Nb5Ge3B [P63/mcm, No. 193] | DFT-r2SCAN | resistivity times mean free path along worst axis: 17.9 ×10⁻¹⁶ Ω m²
Au4Sr8Ba [C2/m, No. 12] | DFT-r2SCAN | resistivity times mean free path along worst axis: 45.8 ×10⁻¹⁶ Ω m² | spin polarisation of current: -4 %
Ba2Pd6BiAs [R-3m] | DFT-r2SCAN | resistivity times mean free path along worst axis: 34.4 ×10⁻¹⁶ Ω m²
Ag2SiTe3 [Imm2, No. 44] | r2SCAN+rVV10 | resistivity times mean free path along worst axis: 398 ×10⁻¹⁶ Ω m²
InSc3 [Pmmn, No. 59] | DFT-r2SCAN | resistivity times mean free path along worst axis: 39.7 ×10⁻¹⁶ Ω m² | spin polarisation of current: 14 %
Co2YLaGe2C [Cm, No. 8] | DFT-r2SCAN | resistivity times mean free path along worst axis: 38.1 ×10⁻¹⁶ Ω m²
InZnMg2Sr [I4mm, No. 107] | DFT-r2SCAN | resistivity times mean free path along worst axis: 11.9 ×10⁻¹⁶ Ω m²
HfRhAu2 [P4/nmm] | DFT-r2SCAN | resistivity times mean free path along worst axis: 12.9 ×10⁻¹⁶ Ω m²
Sc5S2 [C2/c, No. 15] | DFT-r2SCAN | resistivity times mean free path along worst axis: 51.2 ×10⁻¹⁶ Ω m²
Y6ScPd3 [Cmc21] | DFT-r2SCAN | resistivity times mean free path along worst axis: 98.1 ×10⁻¹⁶ Ω m² | spin polarisation of current: 6 %
Zn4Pd5Mn [P4/mmm, No. 123] | DFT-r2SCAN | resistivity times mean free path along worst axis: 20.0 ×10⁻¹⁶ Ω m²
Ga2MnY6 [P-62m, No. 189] | DFT-r2SCAN | resistivity times mean free path along worst axis: 89.6 ×10⁻¹⁶ Ω m² | spin polarisation of current: 1 %
ZnNi2Y2 [Immm, No. 71] | DFT-r2SCAN | resistivity times mean free path along worst axis: 24.4 ×10⁻¹⁶ Ω m²
La3PSe2 [P-3m1] | r2SCAN+rVV10 | resistivity times mean free path along worst axis: 17.8 ×10⁻¹⁶ Ω m²
VNbGeC [P-3m1, No. 164] | DFT-r2SCAN | resistivity times mean free path along worst axis: 17.2 ×10⁻¹⁶ Ω m²
GaMnCrC [R3m, No. 160] | DFT-r2SCAN | resistivity times mean free path along worst axis: 508 ×10⁻¹⁶ Ω m²
Sn3IrRu2Mg3 [P-62m, No. 189] | DFT-r2SCAN | resistivity times mean free path along worst axis: 22.9 ×10⁻¹⁶ Ω m²
W2Ti4Ge5 [Ibam, No. 72] | DFT-r2SCAN | resistivity times mean free path along worst axis: 37.8 ×10⁻¹⁶ Ω m²
Eu2PtSi3 [P6/mmm] | DFT-r2SCAN | resistivity times mean free path along worst axis: 25.6 ×10⁻¹⁶ Ω m² | spin polarisation of current: -11 %
Sc4IrZn3 [P4/mmm] | DFT-r2SCAN | resistivity times mean free path along worst axis: 14.0 ×10⁻¹⁶ Ω m² | spin polarisation of current: 11 %
Zn3AuAgCu [P21/m, No. 11] | DFT-r2SCAN | resistivity times mean free path along worst axis: 10.0 ×10⁻¹⁶ Ω m²
RhNi2Fe3 [Cmmm, No. 65] | DFT-r2SCAN | resistivity times mean free path along worst axis: 11.9 ×10⁻¹⁶ Ω m² | spin polarisation of current: 36 %
AuPd3Sr2Ge4 [P-4m2, No. 115] | DFT-r2SCAN | resistivity times mean free path along worst axis: 37.9 ×10⁻¹⁶ Ω m²
Al7Au3Tb [R-3c, No. 167] | DFT-r2SCAN | resistivity times mean free path along worst axis: 66.0 ×10⁻¹⁶ Ω m²
CrNiRhIr [Pmm2] | DFT-r2SCAN | resistivity times mean free path along worst axis: 7.53 ×10⁻¹⁶ Ω m² | spin polarisation of current: 28 %
ZnCo2Hf3 [P4/mmm, No. 123] | DFT-r2SCAN | resistivity times mean free path along worst axis: 165 ×10⁻¹⁶ Ω m²
AgZr2Mg [P4mm, No. 99] | DFT-r2SCAN | resistivity times mean free path along worst axis: 17.8 ×10⁻¹⁶ Ω m²
PtPdNi2 [Cmmm, No. 65] | DFT-r2SCAN | resistivity times mean free path along worst axis: 8.65 ×10⁻¹⁶ Ω m² | spin polarisation of current: 23 %
Cu2PtPd6 [P42/mnm, No. 136] | DFT-r2SCAN | resistivity times mean free path along worst axis: 12.2 ×10⁻¹⁶ Ω m² | spin polarisation of current: 37 %
NbNiCu [Imm2] | DFT-r2SCAN | resistivity times mean free path along worst axis: 17.1 ×10⁻¹⁶ Ω m²
CuPd3La2 [Pmm2, No. 25] | DFT-r2SCAN | resistivity times mean free path along worst axis: 28.3 ×10⁻¹⁶ Ω m²
Ta4C2SbAs [P-6m2, No. 187] | DFT-r2SCAN | resistivity times mean free path along worst axis: 13.8 ×10⁻¹⁶ Ω m²